DFT results

| formula | space group | functional | result |
|---|---|---|---|
| Sn2WSiO8 | R3m | r2SCAN | cell volume (hexagonal axes) 954.8 Å³; number of formula units Z 3 |
| Cs4KCuO2S | P4/mmm | SCAN+rVV10 | cell volume (Z = 1) 297.2 Å³ |
| Co2CuNb | P4/mmm, #123 | PBE | cell volume 49.81 Å³; number of atoms in the cell 4 |
| W3TiC4 | Cmmm | r2SCAN | cell volume (Z = 2) 164.4 Å³ |
| FeMoTi6 | I4/mmm, #139 | PET-OMat-S (machine-learned potential) | cell volume (16 atoms) 254.3 Å³ |
| α-Li3BO3 | - | revPBE | cell volume 259.6 Å³; number of formula units Z 4 |
| LaTi2Al20 | Fd-3m | r2SCAN+rVV10 | cell volume (184 atoms) 3134 Å³; volume per atom 17.03 Å³ |
| CuHfN2 | I41/amd | r2SCAN | cell volume (Z = 4) 181.3 Å³ |
| FeSc2Si2 | C2/m, #12 | PBE | cell volume 325.6 Å³; number of atoms in the cell 20; volume per atom 16.28 Å³ |
| Cd3SO6 | P2_1/m, #11 | rev-vdW-DF2 | cell volume (20 atoms) 264.1 Å³ |
| CdSrNa2Sb2 | Pmc2_1, #26 | r2SCAN+rVV10 | cell volume (12 atoms) 348.7 Å³ |
| Bi2CdAu2Cs2 | C2/m, #12 | r2SCAN | cell volume (14 atoms) 632.4 Å³ |
| Ti2Sn2SSe7 | Cm | r2SCAN+D3(BJ) | cell volume 572.8 Å³; number of formula units Z 2; volume per atom 23.87 Å³ |
| TiHfSi4 | Amm2, #38 | SevenNet-l3i5 (machine-learned potential) | cell volume 183.8 Å³; number of formula units Z 2 |
| SiO2 | P3_121, #152 | PBEsol | cell volume (Z = 3) 115.4 Å³ |
| L12 Ni3Pt | Pm-3m | SevenNet-l3i5 (machine-learned potential) | cell volume (Z = 1) 48.60 Å³ |
| bcc Mo | - | r2SCAN | cell volume (2 atoms) 31.41 Å³ |
| Hg4BeSe5 | I-4 | r2SCAN | cell volume 528.2 Å³; number of atoms in the cell 20 |
| AlV4W | F-43m, #216 | HISS+SOC | cell volume 331.5 Å³; number of atoms in the cell 24 |
| zinc blende InP | - | r2SCAN+rVV10 | cell volume 203.9 Å³; number of formula units Z 4 |
| NbP | P63/mmc | PBEsol | cell volume 62.00 Å³; number of formula units Z 2; volume per atom 15.50 Å³ |
| Cu8BaAs4 | I4/m, #87 | r2SCAN | cell volume 428.5 Å³; number of atoms in the cell 26; volume per atom 16.48 Å³ |
| LiKSe3 | Cmc2_1, #36 | PBE | cell volume (Z = 4) 527.4 Å³ |
| Y2GaBN4 | Pm, #6 | PET-MAD-S 1.6 (machine-learned potential) | cell volume 97.17 Å³; number of atoms in the cell 8 |